We ran r2SCAN meta-GGA on Ca₄Pd₂PtAg [R3̄m] and found that its mean Bader charge (Ca) is 1.35 e, its mean Bader charge (Pd) is -1.33 e, its mean Bader charge (Pt) is -1.73 e and its mean Bader charge (Ag) is -0.99 e.
We ran r2SCAN meta-GGA on Ca6ZnIn5 [Cmmm] and found that its mean Bader charge (Ca) is 1.31 e, its mean Bader charge (Zn) is -1.12 e and its mean Bader charge (In) is -1.34 e.
When InGa₆Sn₂ [C2/m] is calculated with r2SCAN meta-GGA, the mean Bader charge (In) is 0.26 e, the mean Bader charge (Ga) is -0.05 e and the mean Bader charge (Sn) is 0.03 e.
We ran r2SCAN meta-GGA on CeGaSe₂ [P2₁/m] and found that its mean Bader charge (Ce) is 1.75 e, its mean Bader charge (Ga) is 0.45 e and its mean Bader charge (Se) is -1.10 e.
When NaCeTeS [R3m] is calculated with r2SCAN+rVV10, the mean Bader charge (Na) is 0.86 e, the mean Bader charge (Ce) is 1.78 e, the mean Bader charge (Te) is -1.25 e and the mean Bader charge (S) is -1.39 e.
When SrCo₆As₄ [P6̄m2] is calculated with r2SCAN meta-GGA, the mean Bader charge (Sr) is 1.28 e, the mean Bader charge (Co) is 0.17 e and the mean Bader charge (As) is -0.57 e.
We ran r2SCAN meta-GGA on La₃FeWO₆S₃ [P6₃/m] and found that its mean Bader charge (La) is 2.15 e, its mean Bader charge (Fe) is 1.27 e, its mean Bader charge (W) is 3.06 e, its mean Bader charge (O) is -1.24 e and its mean Bader charge (S) is -1.10 e.
We ran r2SCAN+rVV10 on CuAlGeTe4 [I-4] and found that its mean Bader charge (Cu) is 0.21 e, its mean Bader charge (Al) is 1.96 e, its mean Bader charge (Ge) is 0.42 e and its mean Bader charge (Te) is -0.65 e.
When Y6ZnSn2 [P-62m] is calculated with r2SCAN meta-GGA, the mean Bader charge (Y) is 1.26 e, the mean Bader charge (Zn) is -2.68 e and the mean Bader charge (Sn) is -2.43 e.
We ran r2SCAN meta-GGA on Fr₂GaF₅ [P4/mmm] and found that its mean Bader charge (Fr) is 0.94 e, its mean Bader charge (Ga) is 2.18 e and its mean Bader charge (F) is -0.81 e.
When Y₂CuZn [P4/mmm] is calculated with r2SCAN meta-GGA, the mean Bader charge (Y) is 1.50 e, the mean Bader charge (Cu) is -1.57 e and the mean Bader charge (Zn) is -1.43 e.
We ran r2SCAN+rVV10 on AgIn3As2Te2 [P-4m2] and found that its mean Bader charge (Ag) is 0.14 e, its mean Bader charge (In) is 0.83 e, its mean Bader charge (As) is -0.82 e and its mean Bader charge (Te) is -0.50 e.